DFT results

At the r2SCAN+rVV10 level, KCaPu2Br8 (space group No. 10) shows a nearest neighbours (Ca–Br) of 2.86 Å, a nearest neighbours (Pu–Br) of 2.91 Å and a nearest neighbours (K–Br) of 3.16 Å.
According to r2SCAN+U+rVV10, CdI2-type titanium dichloride (space group No. 164) has a nearest neighbours (Ti–Cl) of 2.56 Å.